We ran r²SCAN on WGeSi in No. 12 and found that its average nearest-neighbor distance at the 10-coordinate W site is 2.662 Å.